First-principles data

Task: estimate the HSE result for La4PtSi3 (Pmm2).
Answer: calculated band gap 0.00 eV

Q: What does r2SCAN+U+rVV10 give for Mn2AtCl3 (P-3m1)?
A: The field gradient Vzz (At) is 23.9 ×10²¹ V/m², the field gradient's asymmetry (At) is 0.00, the field gradient Vzz (Cl) is -3.25 ×10²¹ V/m², the field gradient's asymmetry (Cl) is 0.63, the quadrupole coupling size (Cl) is 6.41 MHz and the highest NQR line (Cl) is 3.41 MHz.

Q: What does r²SCAN give for CeYO2Se (Cm)?
A: The formation energy is -3.37 eV/atom.

Q: What does r2SCAN+rVV10 give for a (001)-oriented CsCuBr3 surface (C222_1) (terminated by CsBr over Br, from the bulk band edges)?
A: The surface electron affinity is 4.96 eV.

Q: What does GGA-PBEsol give for YAlC (Cmcm)?
A: The lowest optical phonon at the zone centre (negative if imaginary) is 158.6 cm⁻¹, the electron-phonon coupling constant λ is 0.166 and the electrons' mean free path at 300 K is 20.27 nm.

Q: What does BEEF-vdW give for ordered Hg0.5Zn0.5Se (Cm)?
A: The volume is 27.8 Å³/atom.

Task: estimate the r2SCAN+rVV10 result for an Al3Sc(111) coating on TiAl-terminated Ti3AlC(001) (remark: this method failed its lab check).
Answer: work of separation 2.52 J/m², work of adhesion (at most twice the metal's surface energy) 2.52 J/m² and contact angle 47 degrees

Q: What does r2SCAN with HSE06 band edges give for an iron atom occupying a rhodium lattice site in Sr3InRhO6 (R-3c) (at the allowed chemical potentials that minimize its formation energy)?
A: The formation energy with Fermi level at valence band top (charge +1) is -0.48 eV and the formation energy with Fermi level at valence band top (charge 0) is 0.39 eV.